{"formula": "In5GaAl2P6Sb2", "sg": "Pm", "xc": "MACE-MPA-0+D3(BJ) (machine-learned potential)", "volume of the unit cell [Å³]": 406.9, "number of formula units Z": 1, "volume per atom [Å³]": 25.43}
{"formula": "MgHgZnSe3", "sg": "Pmm2", "xc": "PBEsol", "unit cell volume (12 atoms) [Å³]": 307.9, "volume per atom [Å³]": 25.66}
{"formula": "Cd2Mg6S5Se3", "sg": "P3m1", "xc": "PET-OMAD-S+D3(BJ) (machine-learned potential)", "unit cell volume [Å³]": 377.6, "number of atoms in the cell": 16}
{"formula": "LiBa2AlSi2", "sg": "Pmm2", "xc": "r2SCAN", "unit cell volume (Z = 1) [Å³]": 170.3, "volume per atom [Å³]": 28.38}
{"formula": "ZnAlSbTe", "sg": "R3m", "xc": "PET-OMAD-S+D3(BJ) (machine-learned potential)", "volume of the conventional unit cell (hexagonal axes) [Å³]": 331.0, "number of formula units Z": 3}
{"formula": "KBa2O6I", "sg": "Fm-3m", "xc": "SevenNet-l3i5 (machine-learned potential)", "unit cell volume [Å³]": 670.0, "number of formula units Z": 4, "volume per atom [Å³]": 16.75}
{"formula": "Zn2Fe9GaO16", "sg": "Pm", "xc": "r²SCAN+U", "cell volume V [Å³]": 302.1, "number of formula units Z": 1}
{"formula": "TaNb2C3", "sg": "Immm", "xc": "PBE", "cell volume V [Å³]": 134.6, "number of formula units Z": 2}